Calculated properties

Task: estimate the r2SCAN result for CeAsOSe2 (P21/m).
Answer: net magnetic moment 0.82 μB per formula unit

Q: What does r2SCAN give for Co2Pt3 (C2/m) (remark: another spin order may be lower)?
A: The net moment is 5.09 μB/formula unit.

Q: What does r2SCAN give for CoIr (P4/mmm) (remark: other calculations of this phase find no net moment)?
A: The magnetic moment is 1.76 μB/formula unit.

Q: What does r2SCAN give for Mn2P (Pnma) (remark: the magnetic order is undecided)?
A: The total magnetic moment is 5.09 μB per formula unit.